Simulation summary

When YbIrIn5(100) (#123) (a half layer of In termination above YbIrIn2) is calculated with r²SCAN, the surface energy γ is 1.01 J/m^2.
When CaWO4(101) (#141) (Ca termination above 2 O) is calculated with r²SCAN, the surface energy γ is 0.54 J/m^2.